{"formula": "LiMn₃O₆", "sg": "C2/c", "xc": "r2SCAN", "unit-cell volume (80 atoms) [Å³]": 816.0}
{"formula": "CdIr₂Sn₂", "sg": "P-3m1", "xc": "PBEsol", "unit-cell volume [Å³]": 95.65, "number of formula units Z": 1, "volume per atom [Å³]": 19.13}
{"formula": "Al2PbBr6", "sg": "R3", "xc": "rev-vdW-DF2", "unit-cell volume (hexagonal axes) [Å³]": 898.4, "number of atoms in the cell": 27}
{"formula": "Mg₂ZnCdIn₂", "sg": "P-4m2", "xc": "r2SCAN", "unit-cell volume (6 atoms) [Å³]": 139.6}
{"formula": "KIO₃", "sg": "Pmn2₁", "xc": "PET-OMat-S (machine-learned potential)", "unit-cell volume (Z = 2) [Å³]": 188.6, "volume per atom [Å³]": 18.86}
{"formula": "LaTiCu2Ga", "sg": "I-4m2", "xc": "r2SCAN+SOC", "unit-cell volume (Z = 2) [Å³]": 185.6, "volume per atom [Å³]": 18.56}
{"formula": "HoBS₃", "sg": "P6₃/m", "xc": "r2SCAN+rVV10", "unit-cell volume (10 atoms) [Å³]": 217.8}
{"formula": "AgGa₂AsSe₂", "sg": "I-4m2", "xc": "r2SCAN+rVV10", "unit-cell volume [Å³]": 286.4, "number of formula units Z": 2}
{"formula": "SrMgHfPt2", "sg": "I-4m2", "xc": "HSE12s", "unit-cell volume [Å³]": 226.0, "number of formula units Z": 2}
{"formula": "PbZnO2", "sg": "P4mm", "xc": "rev-vdW-DF2", "unit-cell volume (Z = 1) [Å³]": 65.46, "volume per atom [Å³]": 16.37}
{"formula": "kappa-Co₃AlC", "sg": "Pm-3m", "xc": "r2SCAN", "unit-cell volume [Å³]": 50.20, "number of atoms in the cell": 5}
{"formula": "Sr₂CuSi", "sg": "R3m", "xc": "PBEsol", "unit-cell volume (hexagonal axes, 12 atoms) [Å³]": 368.0, "volume per atom [Å³]": 30.67}
{"formula": "SrCo₄C", "sg": "Pnma", "xc": "PBE", "unit-cell volume (24 atoms) [Å³]": 313.7}
{"formula": "Rb₃VF₆", "sg": "C2/m", "xc": "r2SCAN+U", "unit-cell volume [Å³]": 370.4, "number of atoms in the cell": 20}
{"formula": "CdSn2As2", "sg": "R-3m", "xc": "rev-vdW-DF2", "unit-cell volume (hexagonal axes) [Å³]": 374.0, "number of formula units Z": 3}
{"formula": "SnGe4SSe4", "sg": "R3m", "xc": "HSE06", "unit-cell volume (hexagonal axes, 30 atoms) [Å³]": 715.0, "volume per atom [Å³]": 23.83}